Calculated properties

At the HSE06 level, a film, in (101) orientation, of PdAuAl$_{4}$ (~14 Å thick ({111} of the parent cubic lattice), outermost Al replaced by Ga) (remark: doubtful) shows an electronic density of states near the Fermi level (within about 0.2 eV) of 0.381 states/eV per atom.
According to r2SCAN, rhombohedral Mn$_{3}$PaSe$_{6}$ (R3) has a ΔH$_{f}$ of -1.05 eV per atom.
At the r2SCAN level, YAuSi (Immm) shows an Y-4d N(E$_{F}$) per eV per Y atom of 0.67, an Au-5d N(E$_{F}$) per eV per Au atom of 0.047 and a Si-3p N(E$_{F}$) per eV per Si atom of 0.16.
According to r2SCAN, Y3Pt7Cu2 (R-3m) has a modulus of rigidity (G) of 57.4 GPa, a modulus of elasticity of 155 GPa, a Poisson ratio of 0.35, a ρ of 13.8 g/cm^3, a hydrostatic bulk modulus of 176 GPa and a Ranganathan–Ostoja-Starzewski anisotropy index of 0.91.
At the HSE06 level, Ba2InPO6 (Fm-3m) shows an a-axis lattice constant of 7.880 Å, a ρ of 7.011 g/cm^3, an average distance from each atom to its closest neighbor of 2.003 Å, a minimum distance from Ba to its nearest neighbors of 2.795 Å and a d$_{max}$ from Ba to its first coordination shell of 2.795 Å.
At the r2SCAN+U level, orthorhombic Li$_{2}$Fe$_{2}$Mo$_{3}$O$_{12}$ (Pbcn) shows an electron effective mass of 11.00 m₀.
At the r2SCAN+rVV10 level, triclinic Ag$_{5}$CdCl$_{12}$ (P$\bar{1}$) shows a valence-band effective DOS at 300 K of 8.6e+20 cm^-3 and an energy separation to the next valence band of the same spin of 0.04 eV.
At the r2SCAN level, Ni substituting for Mo in γ-MoC (P-6m2) (1 in 18) shows an electronic density of states near the Fermi level (within about 0.4 eV) of 0.289 states/eV per atom.